DFT results

SrNiGe₃ (I4mm, #107)
functional: PBEsol+DMFT
electronic heat capacity coefficient: 4.130 mJ/(mol K²)

BaNbAs2O8 (P-3m1)
functional: PBEsol+DMFT
electronic heat capacity coefficient: 36.72 mJ/(mol K²)